Computed values

r²SCAN+rVV10 gives Ba2EuBiO6 (space group R-3) a formation energy of -2.56 eV per atom.